DFT results

[r2SCAN] KZn4Sb3O12 (R3): isochoric heat capacity (50 K) = 62 J/(mol K), isochoric heat capacity (100 K) = 162 J/(mol K), isochoric heat capacity (200 K) = 302 J/(mol K), isochoric heat capacity (298 K) = 380 J/(mol K), isochoric heat capacity (600 K) = 462 J/(mol K), isochoric heat capacity (1000 K) = 484 J/(mol K)
[r2SCAN] ordered Ga0.75Al0.25P (I-42m): isochoric heat capacity (50 K) = 8.2 J/(mol K), isochoric heat capacity (100 K) = 20.2 J/(mol K), isochoric heat capacity (200 K) = 36.2 J/(mol K), isochoric heat capacity (298 K) = 42.8 J/(mol K), isochoric heat capacity (600 K) = 48.0 J/(mol K), isochoric heat capacity (1000 K) = 49.2 J/(mol K)
[r2SCAN] CrCoPt2 (P4/mmm): isochoric heat capacity (50 K) = 27.6 J/(mol K), isochoric heat capacity (100 K) = 64.4 J/(mol K), isochoric heat capacity (200 K) = 88.4 J/(mol K), isochoric heat capacity (298 K) = 94.4 J/(mol K), isochoric heat capacity (600 K) = 98.4 J/(mol K), isochoric heat capacity (1000 K) = 99.2 J/(mol K)
[r2SCAN+rVV10] K2Pb3(CO3)3F2 (P63/mmc): isochoric heat capacity (50 K) = 129 J/(mol K), isochoric heat capacity (100 K) = 232 J/(mol K), isochoric heat capacity (200 K) = 304 J/(mol K), isochoric heat capacity (298 K) = 344 J/(mol K), isochoric heat capacity (600 K) = 412 J/(mol K), isochoric heat capacity (1000 K) = 446 J/(mol K)
[r2SCAN] NbO2 (P21/c): isochoric heat capacity (50 K) = 5.7 J/(mol K), isochoric heat capacity (100 K) = 21.0 J/(mol K), isochoric heat capacity (200 K) = 44.7 J/(mol K), isochoric heat capacity (298 K) = 57.0 J/(mol K), isochoric heat capacity (600 K) = 69.3 J/(mol K), isochoric heat capacity (1000 K) = 72.6 J/(mol K) [experimental value: NbO2 (I41/a): heat capacity 57.5 J/(mol K) (298 K)]
[r2SCAN] Ba2Y3Si2O8F5 (Pba2): isochoric heat capacity (50 K) = 74 J/(mol K), isochoric heat capacity (100 K) = 186 J/(mol K), isochoric heat capacity (200 K) = 320 J/(mol K), isochoric heat capacity (298 K) = 386 J/(mol K), isochoric heat capacity (600 K) = 460 J/(mol K), isochoric heat capacity (1000 K) = 484 J/(mol K)
[r2SCAN+U] GaAlCr2O6 (R3): isochoric heat capacity (50 K) = 8 J/(mol K), isochoric heat capacity (100 K) = 43 J/(mol K), isochoric heat capacity (200 K) = 123 J/(mol K), isochoric heat capacity (298 K) = 173 J/(mol K), isochoric heat capacity (600 K) = 226 J/(mol K), isochoric heat capacity (1000 K) = 240 J/(mol K)
[r2SCAN] B2 IrAl (Pm-3m): isochoric heat capacity (50 K) = 9.2 J/(mol K), isochoric heat capacity (100 K) = 23.6 J/(mol K), isochoric heat capacity (200 K) = 39.0 J/(mol K), isochoric heat capacity (298 K) = 44.2 J/(mol K), isochoric heat capacity (600 K) = 48.4 J/(mol K), isochoric heat capacity (1000 K) = 49.4 J/(mol K)
[r2SCAN] SrYCuSe2S (Cmcm): isochoric heat capacity (50 K) = 53.4 J/(mol K), isochoric heat capacity (100 K) = 104.4 J/(mol K), isochoric heat capacity (200 K) = 135.0 J/(mol K), isochoric heat capacity (298 K) = 142.8 J/(mol K), isochoric heat capacity (600 K) = 147.6 J/(mol K), isochoric heat capacity (1000 K) = 148.8 J/(mol K)
[r2SCAN+rVV10] SrMgSe2 (R-3m): isochoric heat capacity (50 K) = 34.0 J/(mol K), isochoric heat capacity (100 K) = 70.8 J/(mol K), isochoric heat capacity (200 K) = 90.8 J/(mol K), isochoric heat capacity (298 K) = 95.6 J/(mol K), isochoric heat capacity (600 K) = 98.8 J/(mol K), isochoric heat capacity (1000 K) = 99.2 J/(mol K)
[r2SCAN] CuMnHfS4 (Imma): isochoric heat capacity (50 K) = 42.7 J/(mol K), isochoric heat capacity (100 K) = 95.2 J/(mol K), isochoric heat capacity (200 K) = 144.2 J/(mol K), isochoric heat capacity (298 K) = 159.6 J/(mol K), isochoric heat capacity (600 K) = 170.8 J/(mol K), isochoric heat capacity (1000 K) = 172.9 J/(mol K)
[r2SCAN+rVV10] Pb2O3 (Cmcm): isochoric heat capacity (50 K) = 31.5 J/(mol K), isochoric heat capacity (100 K) = 57.5 J/(mol K), isochoric heat capacity (200 K) = 92.5 J/(mol K), isochoric heat capacity (298 K) = 107.0 J/(mol K), isochoric heat capacity (600 K) = 120.0 J/(mol K), isochoric heat capacity (1000 K) = 123.0 J/(mol K) [experimental value: Pb2O3 (P21/c): heat capacity 107.7 J/(mol K) (298.15 K)]